Calculated properties

double perovskite LiSr2ReO6 (space group No. 87) | DFT (r2SCAN) | electronic permittivity 4.35 | ionic permittivity 17.4 | refractive index 2.08 | birefringence 0.007 | reflectance below the gap 0.124 | electronic polarisability 15.3 Å³ per formula unit
CdSb2O6 (space group P-31m) | hybrid DFT (HSE06) | electronic permittivity 3.65 | refractive index 1.91 | birefringence 0.153 | reflectance below the gap 0.098 | electronic polarisability 12.9 Å³ per formula unit
monoclinic WSi2O6 (space group No. 15) | hybrid DFT (HSE06) | electronic permittivity 3.25 | refractive index 1.80 | birefringence 0.006 | reflectance below the gap 0.082 | electronic polarisability 11.4 Å³ per formula unit
monoclinic double perovskite Sr2InNbO6 | DFT (r2SCAN) | electronic permittivity 4.33 | ionic permittivity 20.5 | refractive index 2.08 | birefringence 0.009 | reflectance below the gap 0.123 | electronic polarisability 16.9 Å³ per formula unit
monoclinic BaSr5S6 (space group No. 12) | hybrid DFT (HSE06) | electronic permittivity 4.22 | refractive index 2.05 | birefringence 0.003 | reflectance below the gap 0.119 | electronic polarisability 41.7 Å³ per formula unit
LaY7O12 (space group C2/c) | DFT (r2SCAN) | electronic permittivity 3.79 | ionic permittivity 9.96 | refractive index 1.95 | birefringence 0.002 | reflectance below the gap 0.103 | electronic polarisability 35.3 Å³ per formula unit
ZnC4N6 (space group Pnma) | hybrid DFT (HSE06) | electronic permittivity 2.68 | refractive index 1.64 | birefringence 0.285 | reflectance below the gap 0.058 | electronic polarisability 14.1 Å³ per formula unit; vs lab value: Zn(N(CN)2)2 (phase not stated): refractive index 1.698 (single crystal, at 589 nm, middle principal value)
borcarite Ca4Mg[B4O6(OH)6](CO3)2 | r2SCAN and r2SCAN+rVV10 (remark: has imaginary modes) | electronic permittivity 2.74 | refractive index 1.65 | birefringence 0.072 | reflectance below the gap 0.061 | electronic polarisability 28.1 Å³ per formula unit | highest polar longitudinal frequency 3860 cm-1
cubic Cs2NaVCl6 (space group No. 225) | hybrid DFT (HSE06) | electronic permittivity 2.93 | refractive index 1.71 | birefringence 0.000 | reflectance below the gap 0.069 | electronic polarisability 25.2 Å³ per formula unit
monoclinic AgGeTaO5 (space group No. 15) | DFT (r2SCAN) | electronic permittivity 4.30 | refractive index 2.07 | birefringence 0.088 | reflectance below the gap 0.122 | electronic polarisability 13.1 Å³ per formula unit | highest polar longitudinal frequency 876 cm-1
orthorhombic Pb2ZrF8 (space group No. 62) | DFT (r2SCAN) (remark: has imaginary modes) | electronic permittivity 3.10 | refractive index 1.76 | birefringence 0.032 | reflectance below the gap 0.076 | electronic polarisability 15.0 Å³ per formula unit | highest polar longitudinal frequency 553 cm-1
monoclinic KH2PO3S (space group No. 8) | DFT (r2SCAN) | electronic permittivity 2.62 | ionic permittivity 3.20 | refractive index 1.62 | birefringence 0.089 | reflectance below the gap 0.056 | electronic polarisability 9.62 Å³ per formula unit
α-vanadyl sulfate | r2SCAN+U+rVV10 and HSE06 | electronic permittivity 3.25 | ionic permittivity 3.68 | refractive index 1.80 | birefringence 0.049 | reflectance below the gap 0.082 | electronic polarisability 7.86 Å³ per formula unit; vs lab value: VO(SO4) (phase not stated): refractive index 1.731 (at 589 nm, least principal value)
double perovskite Sr2CeIrO6 | PBEsol+U | electronic permittivity 8.95 | ionic permittivity 12.8 | refractive index 2.99 | birefringence 0.330 | reflectance below the gap 0.249 | electronic polarisability 24.1 Å³ per formula unit
orthorhombic Zn2InPN4 (space group No. 31) | DFT (r2SCAN) | electronic permittivity 5.42 | ionic permittivity 5.36 | refractive index 2.33 | birefringence 0.075 | reflectance below the gap 0.159 | electronic polarisability 13.1 Å³ per formula unit
triclinic Ba2CaReO6 (space group No. 2) | hybrid DFT (HSE06) | electronic permittivity 4.77 | refractive index 2.18 | birefringence 0.092 | reflectance below the gap 0.138 | electronic polarisability 19.5 Å³ per formula unit